Computed values

According to r2SCAN+rVV10, ZrGeTeSe3 [Cmc21] (at 300 K) has a median velocity of phonons carrying heat along the best-conducting direction of 1.7 km/s and a median lifetime of heat-carrying phonons along the direction of highest thermal conductivity of 21 ps.
At the r2SCAN+rVV10 level, C3H9Cl4SSb [No. 15] shows an elastic stiffness C44 of 8.9 GPa, an elastic stiffness C55 of 6.9 GPa, an elastic stiffness C66 of 10.3 GPa, an elastic stiffness C15 of 2.2 GPa, an elastic stiffness C25 of -0.8 GPa and an elastic stiffness C35 of -0.6 GPa.
According to HSE06, the sodium manganese gold bromide Na2MnAuBr6 [No. 1] has a calculated direct band gap of 0.68 eV.
According to HSE06 + SOC, conduction-band electrons in ordered In0.5Al0.5S [No. 15] has a maximum power factor per unit relaxation time (PF/τ) at room temperature of 3.2 ×10¹⁰ W/(m K² s), a maximum power factor per unit relaxation time (PF/τ) at 600 K of 9.6 ×10¹⁰ W/(m K² s) and a maximum power factor per unit relaxation time (PF/τ) at 900 K of 19 ×10¹⁰ W/(m K² s).
At the HSE06 level, MgGeBr4 [No. 166] shows a calculated electronic band gap of 3.17 eV.
At the r2SCAN level, Hf2PtAl3 intermetallic [No. 194] shows a fractional change in magnetic moment per fractional change in volume of 1.35 and a bulk modulus of elasticity of 153 GPa.
According to r2SCAN+rVV10, Cs2AgBaBr5 [Cmc21] has an energy above the hull (EAH) of 41 meV per atom, an E_coh of 3.42 eV per atom and a D_calc of 4.41 g/cm3.
According to r2SCAN, Mg2Ni5B2As [No. 127] has a ρλ figure of merit along the worst transport axis of 17.6 ×10⁻¹⁶ Ω m².
According to r2SCAN, K2Mg3H8 [C2/m] (remark: the crystal is unstable) has a reaction energy for H2 evolution of 0.35 eV per molecule.
At the MACE-MPA-0 (machine-learned potential) level, NbCoNi [Cmcm] shows a B_0 of 224 GPa.
According to r2SCAN, the lithium strontium technetium nitride Li3SrTcN3 [No. 148] has an energy above the hull (EAH) of 0.0 meV per atom, an E_coh of 4.14 eV per atom and a D_calc of 4.27 g/cm3.
According to r2SCAN, the platinum tin silicide PtSnSi [No. 166] has a B_0 of 88 GPa.
According to r2SCAN, Ag6Zn5Ga intermetallic [No. 65] has a N(E_F) of 0.23 per eV per atom.
According to HSE06 + SOC, In0.4375Ga0.5625As/InP on InP(001) has a conduction band lineup (second layer measured from the first layer) of 0.303 eV, a valence band lineup (first layer measured from the second layer) of 0.454 eV, a calculated band gap E_g of the first layer of 0.627 eV and a calculated band gap E_g of the second layer of 1.384 eV.
At the r2SCAN + SOC level, Sb2Te2Se [R3m] (remark: The undoped crystal's own electrons and holes change the coefficient by 10 μV/K or more up to 10¹⁸ per cm³ at 300 K, up to 10¹⁹ at 600 K and up to 10²⁰ at 900 K, and the second set's often at heavier doping and lower temperature too. Those values hang on the gap, and on giving electrons and holes the same relaxation time. r2SCAN usually makes a gap too narrow. HSE06 gives these bands a gap of 0.28 eV) shows an intrinsic electron or hole concentration at room temperature of 1.3e+17 cm⁻³, an intrinsic electron or hole concentration at 600 K of 3.3e+18 cm⁻³ and an intrinsic electron or hole concentration at 900 K of 1.7e+19 cm⁻³.
At the r2SCAN+rVV10 level, YGeTe4 [No. 36] shows a plasma frequency of 2.20 eV, a root-mean-square Fermi velocity of 4.37 ×10⁵ m/s, a ρλ of 46.9 ×10⁻¹⁶ Ω m², an ω_p,min of 0.68 eV, a maximum plasma frequency of 3.38 eV and an electrical resistivity times electron mean free path (ρ·λ) for transport along the best axis of 21.0 ×10⁻¹⁶ Ω m².
At the r2SCAN level, the titanium nickel arsenide Ti2NiAs2 [No. 194] shows a mean Bader basin volume V_Bader of Ti of 10.5 Å^3, a mean Bader basin volume V_Bader of Ni of 12.5 Å^3 and a mean Bader basin volume V_Bader of As of 21.6 Å^3.
According to r2SCAN, Sc2Fe3Al intermetallic [No. 166] has a first-neighbor distance r(Fe–Al) of 2.53 angstrom, a NN Fe–Fe separation of 2.53 angstrom and a first-neighbor distance r(Sc–Fe) of 2.95 angstrom.
According to r2SCAN, the lanthanum palladium aluminum germanide La2Pd4AlGe3 [No. 115] has an interband imaginary permittivity ε″ at 3 eV of 7.1 and an interband imaginary permittivity ε″ at 5 eV of 7.6.
At the r2SCAN+rVV10 level, C12H9N2O5PV [P21/m] shows an energy above the hull (EAH) of 166 meV per atom, an E_coh of 5.46 eV per atom and a D_calc of 1.94 g/cm3.
At the r2SCAN level, tungstic oxide [No. 221] (+2.25% [001]/[110] shear strain) shows a wavenumber of the lowest-lying optical phonon at the Brillouin zone centre (negative if imaginary) of -308.2 cm^-1.
According to PBEsol, aluminium tantalate [No. 14] has a formation energy of -3.01 eV per atom.
At the r2SCAN level, an I atom occupying a Se lattice site (next to 4 Cd) in Mg2Cd4S3Se3 [No. 156] (1 in every 12 substituted) shows an a-axis length of 4.226 angstrom, a lattice constant c of 20.72 angstrom, an average distance from the dopant site to its 4 nearest neighbors of 2.995 angstrom and a lattice volume change on a per-atom basis of 1.888 %.
At the r2SCAN level, amorphous Y0.7Sr0.3O1.35 on 4H-SiC (remark: a learned potential made the glass) shows a density ρ of the insulating film of 4.737 g/cm3 and an insulator's high-frequency relative permittivity ε_∞ of 3.613.
According to r2SCAN, the titanium indium phosphide Ti6In2P [No. 189] has a plasma frequency of 1.97 eV, a root-mean-square Fermi velocity of 2.14 ×10⁵ m/s, a ρλ of 28.9 ×10⁻¹⁶ Ω m², an ω_p,min of 1.61 eV, a maximum plasma frequency of 2.55 eV and an electrical resistivity times electron mean free path (ρ·λ) for transport along the best axis of 18.7 ×10⁻¹⁶ Ω m².
At the PBEsol+SOC level, the cobalt gallium germanide CoGaGe [No. 216] shows a density of states within about 0.2 eV of the Fermi energy of 0.652 states/eV per atom and an average Fermi velocity of 5.819 10⁵ m/s.
According to r2SCAN, ErPdSn intermetallic [No. 62] has a principal EFG component V_zz at the Pd site of 4.70 ×10²¹ V/m², a Pd-site field-gradient asymmetry parameter of 0.23, a magnitude of the Pd quadrupole coupling constant of 75.0 MHz, a highest Pd NQR frequency of 22.3 MHz, a principal EFG component V_zz at the Sn site of 12.0 ×10²¹ V/m² and a Sn-site field-gradient asymmetry parameter of 0.02.
At the r2SCAN level, the barium praseodymium copper oxide BaPr2CuO5 [No. 127] shows a V/N of 14.9 Å3/atom.
At the r2SCAN level, HoAuSn [P63mc] shows an average interband dielectric loss factor ε″ over the 800–2500 nm band of 12.
At the r2SCAN level, Ag2GeTeO6 [R3] (remark: signs depend on the cell's orientation) shows a linear EO (Pockels) coefficient r33 of 1.10 pm/V, a linear EO (Pockels) coefficient r22 of 0.35 pm/V, a linear EO (Pockels) coefficient r41 of -0.34 pm/V, a linear EO (Pockels) coefficient r51 of 0.30 pm/V, a linear EO (Pockels) coefficient r11 of -0.26 pm/V and a linear EO (Pockels) coefficient r13 of -0.23 pm/V.
At the r2SCAN level, the lanthanum rhodium iridium arsenide La2RhIr3As4 [No. 115] shows a mean Bader charge on lanthanum atoms of 1.61 e, a mean Bader charge on rhodium atoms of -0.34 e, a mean Bader charge on iridium atoms of -0.78 e and a mean Bader charge on arsenic atoms of -0.14 e.
At the r2SCAN level, double perovskite Sr2GdSbO6 shows an average electron effective mass of 0.48 m₀.